Simulation summary

Ag3IrF7 (Cm) was studied in PBEsol+U, where its frequency of the highest polar LO mode equals 581 cm⁻¹.
Fm-3m PbS(100) on Fm-3m MgO(100), fit 2 was studied in r2SCAN+rVV10 with HSE06 band edges, where its valence band offset of the film with respect to the substrate equals 2.23 eV and its conduction band offset of the film with respect to the substrate equals -4.02 eV.
The point defect S(O) in ZnO was studied in PBE0 (remark: the host may rearrange around S_O(+2)), where its charge-state transition level (+2/0) referenced to the VBM equals 0.45 eV.
orthorhombic Ru5CuGa6 (No. 71) was studied in r²SCAN (remark: metallic, and in good metals electrons carry most of the heat), where its bulk modulus divided by modulus of rigidity equals 2.22, its longitudinal wave velocity equals 5.71 km/s, its transverse elastic wave velocity vt equals 3.03 km/s, its average sound velocity equals 3.39 km/s, its Debye temperature equals 424 K and its minimal lattice thermal conductivity (k_min) equals 1.2 W/m·K.
Within GGA-PBEsol, rhombohedral Be2Cd2S3Te (No. 160) is found to have a c13 of 42.93 GPa, a c33 of 136.9 GPa, a c44 of 21.27 GPa, a Poisson's ratio (Voigt–Reuss–Hill average) of 0.330, a polycrystalline longitudinal sound velocity of 4.644 km/s and a vt (polycrystal) of 2.340 km/s.
Within HSE, triclinic C14H10ClNO2 (No. 2) is found to have a calculated band-gap energy of 4.7 eV.
Within r²SCAN, monoclinic NaNd2OsO6 (No. 14) is found to have a max. spin moment in a sphere (excl. 4f moments) of 1.37 Bohr magnetons, an average spin splitting in the highest 1 eV of occupied states of 0.014 eV, an average spin splitting in the lowest 1 eV of unoccupied states of 0.011 eV and an energy of the lowest competing magnetic order relative to the lowest altermagnetic order of -0.2 meV per magnetic atom.
tetragonal Al2NiCu2 (No. 139) was studied in MACE-MPA-0 (machine-learned potential), where its min. optical phonon freq. at Γ (imag. as negative) equals 132.7 cm⁻¹.